HfPtCuSi2 (space group I-4m2) | DFT-PBEsol | volume of the conventional unit cell: 147.6 Å³ | number of formula units Z: 2
ZrPdCuSn (space group F-43m) | PET-MAD-S 1.6 (machine-learned potential) | volume of the conventional unit cell (16 atoms): 274.6 Å³ | volume per atom: 17.16 Å³
Mg2ZrCd (space group R-3) | r2SCAN+rVV10 | volume of the conventional unit cell (hexagonal axes): 774.7 Å³ | number of atoms in the cell: 36
L12-ordered CoPt3 | DFT-PBEsol | volume of the conventional unit cell (4 atoms): 56.18 Å³ | volume per atom: 14.04 Å³
Th2SiI2 (space group P-3m1) | rev-vdW-DF2 | volume of the conventional unit cell (Z = 1): 171.1 Å³
Ga5AlAs5Bi (space group P3m1) | DFT-PBEsol | volume of the conventional unit cell: 289.1 Å³ | number of formula units Z: 1
LiCu3Si2 (space group P-3m1) | PET-MAD-S 1.6 (machine-learned potential) | volume of the conventional unit cell (Z = 2): 170.1 Å³ | volume per atom: 14.17 Å³
UCu4Al8 (space group I4/mmm) | DFT-r2SCAN | volume of the conventional unit cell: 391.8 Å³ | number of atoms in the cell: 26 | volume per atom: 15.07 Å³
BiCl3 (space group Cmcm) | r2SCAN+rVV10 | volume of the conventional unit cell (Z = 4): 400.0 Å³
AlP (space group P63/mmc) | PET-OMat-S (machine-learned potential) | volume of the conventional unit cell (4 atoms): 79.41 Å³
MgGa2TeSe3 (space group P1) | DFT-r2SCAN | volume of the conventional unit cell: 191.6 Å³ | number of formula units Z: 1 | volume per atom: 27.37 Å³
Y3TaPd12 (space group P4/mmm) | DFT-r2SCAN | volume of the conventional unit cell (16 atoms): 266.4 Å³ | volume per atom: 16.65 Å³